Simulation summary

Crystal & Symmetry & Method & Phonon contribution to the Helmholtz free energy (T = 50 K) [meV/atom] & Phonon contribution to the Helmholtz free energy (T = 100 K) [meV/atom] & Phonon contribution to the Helmholtz free energy (T = 200 K) [meV/atom] & Phonon contribution to the Helmholtz free energy (T = 298 K) [meV/atom] & Phonon contribution to the Helmholtz free energy (T = 600 K) [meV/atom] & Phonon contribution to the Helmholtz free energy (T = 1000 K) [meV/atom] \\
\hline
GeAsTe3 & P21/m & r2SCAN+rVV10 & 17 & 10 & -20 & -62 & -234 & -523 \\